Simulation summary

C₁₉H₁₃BrO₃S (space group P-1), Br monovacancy (V_Br) / r2SCAN+rVV10 with HSE06 band edges / 0–0 transition energy for hole capture starting from charge state -1: 2.91 eV / relaxation energy E_rel (hole capture, initial charge -1): 0.60 eV / mean phonon energy ħω for hole capture at q = -1: 111 meV / classical NMP hole-capture barrier (initial charge state -1): 2.22 eV / PL band maximum ħω_max for radiative capture of a VBM hole in charge state -1: 2.31 eV / spectral width of the emission at T = 300 K (h⁺ capture, initial q = -1): 0.62 eV